{"formula": "monoclinic Ca2PbSnO6", "sg": "C2/m", "xc": "PBE", "unit cell volume (20 atoms) [Å³]": 276.2, "volume per atom [Å³]": 13.81}
{"formula": "monoclinic Pb5Si3", "sg": "Cm", "xc": "WC", "conventional cell volume (16 atoms) [Å³]": 526.9}